compound, symmetry, functional, remark, result, experiment
Hf5ZrRu6, Cmmm, r²SCAN, -, convex hull distance ΔE_hull 0.0 meV per atom; E_coh per atom 7.11 eV/atom; DOS at EF 0.16 per eV per atom; γ_band 4.6 mJ/(mol K²); ρ 13 g/cm^3; formation energy E_f calculated with spin–orbit coupling (SOC) -0.847 eV/atom, -
Sr2MgIn3Sn4, P-4m2, r²SCAN, -, convex hull distance ΔE_hull 85 meV per atom; E_coh per atom 2.89 eV/atom; DOS at EF 0.28 per eV per atom; γ_band 6.5 mJ/(mol K²); ρ 5.59 g/cm^3; formation energy E_f calculated with spin–orbit coupling (SOC) -0.340 eV/atom, -
WMoTe2S2, P-6m2, r2SCAN+rVV10, -, CV at 50 K 33.0 J/(mol K); CV at 100 K 76.8 J/(mol K); CV at 200 K 120.6 J/(mol K); CV at 298 K 135.0 J/(mol K); CV at 600 K 145.8 J/(mol K); CV at 1000 K 148.2 J/(mol K), -
indium (In), Fmmm, r²SCAN, -, E_coh per atom 2.40 eV/atom; DOS at EF 0.45 per eV per atom; γ_band 1.05 mJ/(mol K²); ρ 7.14 g/cm^3, "In (A6, I4/mmm): density = 7.31 g/cm³ (298 K); In (I4/mmm): cohesive energy = 2.52 eV per atom (0 K); In (face-centered tetragonal, I4/mmm): Sommerfeld coefficient = 1.7 mJ/(mol K²)"
Mn3PS8, R-3m, r2SCAN+rVV10, -, S_vib(50 K) 14 J/(mol K); S_vib(100 K) 60 J/(mol K); S_vib(200 K) 176 J/(mol K); S_vib(298 K) 274 J/(mol K); S_vib(600 K) 467 J/(mol K); S_vib(1000 K) 617 J/(mol K), -
Ho6Ni2Sn, Immm, r²SCAN, 4f levels left out, convex hull distance ΔE_hull 34 meV per atom; DOS at EF 0.80 per eV per atom; γ_band 17.10 mJ/(mol K²); ρ 9.14 g/cm^3; formation energy E_f calculated with spin–orbit coupling (SOC) -0.445 eV/atom, -
LaNiAuSn2, P4/nmm, r²SCAN, -, convex hull distance ΔE_hull 0.0 meV per atom; E_coh per atom 4.38 eV/atom; DOS at EF 0.36 per eV per atom; γ_band 4.30 mJ/(mol K²); ρ 9.55 g/cm^3; formation energy E_f calculated with spin–orbit coupling (SOC) -0.675 eV/atom, -
V3SiC, Cmcm, r²SCAN, -, S_vib(50 K) 2.0 J/(mol K); S_vib(100 K) 15.5 J/(mol K); S_vib(200 K) 54.0 J/(mol K); S_vib(298 K) 88.5 J/(mol K); S_vib(600 K) 164.0 J/(mol K); S_vib(1000 K) 225.0 J/(mol K), -